First-principles data

According to r2SCAN+rVV10, tetragonal LaOBr(001) on cubic FeCo(110) (remark: this method missed its lab check) has a total (electronic + ionic) out-of-plane dielectric constant of the film of 11.1. According to r2SCAN+rVV10, P21 HfZrO4(10-2) on P-6m2 WN(0001) (remark: this method missed its lab check) has a total (electronic + ionic) out-of-plane dielectric constant of the film of 20.8. At the r2SCAN+rVV10 level, perovskite LaLuO3(100) on fcc Au(110) (remark: this method missed its lab check) shows a total (electronic + ionic) out-of-plane dielectric constant of the film of 25.5. According to r2SCAN+rVV10, rhombohedral LiTaO3(11-20) on fluorite-type NiSi2(110) (remark: carriers leaked into the film; it rests on a soft mode; this method missed its lab check) has a total (electronic + ionic) out-of-plane dielectric constant of the film of 52.3. According to r2SCAN+rVV10, I41/amd HfSiO4(101) on P42/mnm IrO2(100) (remark: this method missed its lab check) has a total (electronic + ionic) out-of-plane dielectric constant of the film of 11.6.